crystal	symmetry	method	remark	theoretical band gap in one spin channel [eV]
Sr$_3$Ta$_2$MoO$_9$	P$\bar{3}$m1, #164	HSE06	-	2.04
CaLaMn2O6	Pmn21	HSE06	-	4.41
Ba$_7$Al(BO$_3$)$_6$	R$\bar{3}$, #148	HSE06	-	6.40
RbMg4Mn6O15	Im-3m	HSE06	-	5.28
K$_4$NaZn$_3$F$_{12}$	Im$\bar{3}$m, #229	HSE06	-	7.73
RbPu$_3$Br$_8$	Pm$\bar{3}$m, #221	HSE06	-	5.02
UAm$_6$O$_{12}$	R$\bar{3}$, #148	HSE06	-	5.59
Pm$_6$BiO$_{12}$	R$\bar{3}$, #148	HSE06	4f levels left out	3.67